First-principles data

Q: What does N12 give for SrPdF6 in R-3, No. 148?
A: The cell volume V (hexagonal axes, 24 atoms) is 397.0 Å³.

Task: estimate the PET-OMat-S (machine-learned potential) result for β-FeB in Pnma.
Answer: cell volume V 63.75 Å³ and number of formula units Z 4

Task: estimate the r²SCAN result for cubic perovskite potassium trifluoronickelate.
Answer: volume of the unit cell (5 atoms) 63.70 Å³ and volume per atom 12.74 Å³

Task: estimate the SevenNet-0 (machine-learned potential) result for Sr3Sc2O6 in I4/mmm.
Answer: unit cell volume 340.5 Å³, number of formula units Z 2 and volume per atom 15.48 Å³

Q: What does LDA give for AsCl5 in P63/mmc?
A: The unit cell volume is 300.0 Å³, the number of atoms in the cell is 12 and the volume per atom is 25.00 Å³.

Q: What does GGA-PBEsol give for EuZn2As2 in P-3m1, No. 164?
A: The unit cell volume is 103.9 Å³ and the number of formula units Z is 1.

Task: estimate the r²SCAN result for Chevrel-phase Mo3S4.
Answer: volume of the unit cell (hexagonal axes, 42 atoms) 810.6 Å³ and volume per atom 19.30 Å³

Q: What does GGA-PBEsol give for Ni2GaP in P21/c?
A: The unit cell volume (16 atoms) is 195.8 Å³ and the volume per atom is 12.23 Å³.

Q: What does LDA give for Sr2HfZrO6 in I4/m?
A: The unit cell volume is 264.4 Å³ and the number of formula units Z is 2.

Q: What does r2SCAN+rVV10 give for lithium aluminum chloride in I41/a, No. 88?
A: The cell volume is 580.3 Å³ and the number of atoms in the cell is 24.

Q: What does PET-OMAD-S (machine-learned potential) give for Ta2NbGa2 in P4/mbm, No. 127?
A: The volume of the conventional unit cell is 162.7 Å³ and the number of formula units Z is 2.

Task: estimate the r²SCAN result for rhombohedral barium titanium oxide.
Answer: unit cell volume (hexagonal axes, Z = 3) 195.4 Å³

Q: What does rev-vdW-DF2 give for CsCdCl2Br in P4/mmm, No. 123?
A: The cell volume (5 atoms) is 155.1 Å³.

Task: estimate the optB88-vdW result for AgCu2VSe4 in P-42m, No. 111.
Answer: cell volume V (Z = 1) 197.8 Å³

Q: What does r²SCAN give for Hf2FeCoAl8 in I4/mmm, No. 139?
A: The volume of the conventional unit cell (Z = 2) is 363.0 Å³.

Q: What does r²SCAN give for ruthenium monosilicide in F-43m, No. 216?
A: The unit cell volume is 147.7 Å³ and the number of formula units Z is 4.

Task: estimate the GGA-PBEsol result for Sn3Se2Te in C2/c.
Answer: unit-cell volume 668.3 Å³ and number of atoms in the cell 24

Q: What does r²SCAN give for cuprous bromide in P63/mmc, No. 194?
A: The cell volume V (4 atoms) is 89.04 Å³ and the volume per atom is 22.26 Å³.

Task: estimate the r²SCAN result for Ca3CdF8 in Pm-3m, No. 221.
Answer: cell volume V (Z = 1) 159.8 Å³

Task: estimate the RPBE result for BaMgPCl in P4/nmm, No. 129.
Answer: cell volume (Z = 2) 232.3 Å³ and volume per atom 29.04 Å³

Task: estimate the r²SCAN result for Mn5Ir in Cmmm, No. 65.
Answer: cell volume V 169.2 Å³ and number of formula units Z 2

Q: What does EAM (force field) give for Fe2PtNi in Cmmm, No. 65?
A: The unit cell volume is 94.44 Å³, the number of atoms in the cell is 8 and the volume per atom is 11.80 Å³.

Task: estimate the PET-MAD-S 1.6 (machine-learned potential) result for β-Sn3N4 in P63/m.
Answer: unit cell volume 234.5 Å³, number of atoms in the cell 14 and volume per atom 16.75 Å³

Q: What does r²SCAN give for Zr2Mn3Ni in P63/mmc, No. 194?
A: The cell volume is 193.6 Å³, the number of formula units Z is 2 and the volume per atom is 16.13 Å³.